At the r2SCAN+rVV10 level, tetragonal Au1 Sn5 Te4 (space group I4/mmm, tetragonal) shows an interband imaginary permittivity ε″ at 3 eV of 14 and an interband imaginary permittivity ε″ at 5 eV of 3.7. At the r2SCAN meta-GGA level, hexagonal Ru7 Ta1 (space group P-6m2, hexagonal) shows an interband imaginary permittivity ε″ at 0.5 eV of 136, an interband imaginary permittivity ε″ at 0.75 eV of 71, an interband imaginary permittivity ε″ at 1 eV of 53, an interband imaginary permittivity ε″ at 1.25 eV of 51, an interband imaginary permittivity ε″ at 1.5 eV of 50 and an interband imaginary permittivity ε″ at 2 eV of 44. At the r2SCAN meta-GGA level, tetragonal O2 Pb1 Y2 (space group I4/mmm, tetragonal) shows an interband imaginary permittivity ε″ at 3 eV of 3.9 and an interband imaginary permittivity ε″ at 5 eV of 4.9. According to r2SCAN meta-GGA, tetragonal Cu1 Hf4 Si1 (space group P4/mcc, tetragonal) has an interband imaginary permittivity ε″ at 3 eV of 12 and an interband imaginary permittivity ε″ at 5 eV of 7.7. According to r2SCAN meta-GGA, monoclinic C3 Mn2 Y2 (space group C2/m, monoclinic) has an interband imaginary permittivity ε″ at 0.5 eV of 28, an interband imaginary permittivity ε″ at 0.75 eV of 38, an interband imaginary permittivity ε″ at 1 eV of 21, an interband imaginary permittivity ε″ at 1.25 eV of 17, an interband imaginary permittivity ε″ at 1.5 eV of 18 and an interband imaginary permittivity ε″ at 2 eV of 17. According to r2SCAN meta-GGA, monoclinic Ag1 Al1 Ca2 (space group P2₁/m, monoclinic) has an interband imaginary permittivity ε″ at 0.5 eV of 78, an interband imaginary permittivity ε″ at 0.75 eV of 57, an interband imaginary permittivity ε″ at 1 eV of 33, an interband imaginary permittivity ε″ at 1.25 eV of 19, an interband imaginary permittivity ε″ at 1.5 eV of 16 and an interband imaginary permittivity ε″ at 2 eV of 9.1. At the r2SCAN meta-GGA level, tetragonal Hf2 Ru3 Ti1 (space group P4/mmm, tetragonal) shows an interband imaginary permittivity ε″ at 3 eV of 24 and an interband imaginary permittivity ε″ at 5 eV of 16. According to r2SCAN meta-GGA, orthorhombic Fe5 Rh1 (space group Cmmm, orthorhombic) has an interband imaginary permittivity ε″ at 0.5 eV of 99, an interband imaginary permittivity ε″ at 0.75 eV of 52, an interband imaginary permittivity ε″ at 1 eV of 34, an interband imaginary permittivity ε″ at 1.25 eV of 27, an interband imaginary permittivity ε″ at 1.5 eV of 25 and an interband imaginary permittivity ε″ at 2 eV of 22. According to r2SCAN meta-GGA, Cr4RuRh (space group F-43m) has an interband imaginary permittivity ε″ at 3 eV of 26 and an interband imaginary permittivity ε″ at 5 eV of 11. At the r2SCAN meta-GGA level, Zr7Zn (space group P4/mmm) shows an interband imaginary permittivity ε″ at 3 eV of 15 and an interband imaginary permittivity ε″ at 5 eV of 8.3. According to r2SCAN meta-GGA, hexagonal Ga3 Ir1 Rh2 Zr3 (space group P-62m, hexagonal) has an interband imaginary permittivity ε″ at 3 eV of 18 and an interband imaginary permittivity ε″ at 5 eV of 12. According to r2SCAN meta-GGA, trigonal Ca2 Ga6 Mg1 (space group P-3m1, trigonal) has an interband imaginary permittivity ε″ at 0.5 eV of 109, an interband imaginary permittivity ε″ at 0.75 eV of 73, an interband imaginary permittivity ε″ at 1 eV of 60, an interband imaginary permittivity ε″ at 1.25 eV of 40, an interband imaginary permittivity ε″ at 1.5 eV of 27 and an interband imaginary permittivity ε″ at 2 eV of 20. According to r2SCAN meta-GGA, monoclinic Au7 Cu5 (space group C2/m, monoclinic) has an interband imaginary permittivity ε″ at 3 eV of 7.0 and an interband imaginary permittivity ε″ at 5 eV of 4.8. According to r2SCAN meta-GGA, rhombohedral Cu2 Sn3 (space group R-3c, rhombohedral) has an interband imaginary permittivity ε″ at 0.5 eV of 132, an interband imaginary permittivity ε″ at 0.75 eV of 116, an interband imaginary permittivity ε″ at 1 eV of 73, an interband imaginary permittivity ε″ at 1.25 eV of 62, an interband imaginary permittivity ε″ at 1.5 eV of 52 and an interband imaginary permittivity ε″ at 2 eV of 22. According to r2SCAN meta-GGA, orthorhombic Mo1 Nb2 Zr1 (space group Immm, orthorhombic) has an interband imaginary permittivity ε″ at 0.5 eV of 76, an interband imaginary permittivity ε″ at 0.75 eV of 37, an interband imaginary permittivity ε″ at 1 eV of 30, an interband imaginary permittivity ε″ at 1.25 eV of 31, an interband imaginary permittivity ε″ at 1.5 eV of 28 and an interband imaginary permittivity ε″ at 2 eV of 25. At the r2SCAN meta-GGA level, BiO2 (space group I41/amd) shows an interband imaginary permittivity ε″ at 0.5 eV of 3.8, an interband imaginary permittivity ε″ at 0.75 eV of 3.9, an interband imaginary permittivity ε″ at 1 eV of 4.4, an interband imaginary permittivity ε″ at 1.25 eV of 6.8, an interband imaginary permittivity ε″ at 1.5 eV of 1.3 and an interband imaginary permittivity ε″ at 2 eV of 0.18. At the r2SCAN meta-GGA level, hexagonal Ge2 La1 Y1 Zn2 (space group P6₃/mmc, hexagonal) shows an interband imaginary permittivity ε″ at 3 eV of 15 and an interband imaginary permittivity ε″ at 5 eV of 9.8. According to r2SCAN meta-GGA, monoclinic Ir1 O3 Sr1 (space group C2/c, monoclinic) has an interband imaginary permittivity ε″ at 0.5 eV of 22, an interband imaginary permittivity ε″ at 0.75 eV of 5.4, an interband imaginary permittivity ε″ at 1 eV of 1.9, an interband imaginary permittivity ε″ at 1.25 eV of 1.1, an interband imaginary permittivity ε″ at 1.5 eV of 3.3 and an interband imaginary permittivity ε″ at 2 eV of 8.7. At the r2SCAN meta-GGA level, tetragonal Ru3 Ti1 Zr2 (space group P4/mmm, tetragonal) shows an interband imaginary permittivity ε″ at 0.5 eV of 24, an interband imaginary permittivity ε″ at 0.75 eV of 34, an interband imaginary permittivity ε″ at 1 eV of 26, an interband imaginary permittivity ε″ at 1.25 eV of 24, an interband imaginary permittivity ε″ at 1.5 eV of 24 and an interband imaginary permittivity ε″ at 2 eV of 29. At the r2SCAN meta-GGA level, monoclinic Au2 Cu6 Ge1 (space group P2/m, monoclinic) shows an interband imaginary permittivity ε″ at 0.5 eV of 104, an interband imaginary permittivity ε″ at 0.75 eV of 78, an interband imaginary permittivity ε″ at 1 eV of 46, an interband imaginary permittivity ε″ at 1.25 eV of 34, an interband imaginary permittivity ε″ at 1.5 eV of 22 and an interband imaginary permittivity ε″ at 2 eV of 14. At the r2SCAN meta-GGA level, rhombohedral Ag3 Ir1 Sc4 (space group R-3m, rhombohedral) shows an interband imaginary permittivity ε″ at 3 eV of 9.1 and an interband imaginary permittivity ε″ at 5 eV of 8.1. According to r2SCAN+rVV10, tetragonal Br4 Ga5 La10 (space group I4/mcm, tetragonal) has an interband imaginary permittivity ε″ at 0.5 eV of 33, an interband imaginary permittivity ε″ at 0.75 eV of 31, an interband imaginary permittivity ε″ at 1 eV of 28, an interband imaginary permittivity ε″ at 1.25 eV of 23, an interband imaginary permittivity ε″ at 1.5 eV of 21 and an interband imaginary permittivity ε″ at 2 eV of 18. According to r2SCAN meta-GGA, tetragonal Ba2 Ga1 In3 Zn4 (space group P-4m2, tetragonal) has an interband imaginary permittivity ε″ at 0.5 eV of 33, an interband imaginary permittivity ε″ at 0.75 eV of 22, an interband imaginary permittivity ε″ at 1 eV of 26, an interband imaginary permittivity ε″ at 1.25 eV of 25, an interband imaginary permittivity ε″ at 1.5 eV of 21 and an interband imaginary permittivity ε″ at 2 eV of 16. At the r2SCAN meta-GGA level, cubic Ir3 La3 O11 (space group Pn-3, cubic) shows an interband imaginary permittivity ε″ at 3 eV of 2.0 and an interband imaginary permittivity ε″ at 5 eV of 2.9.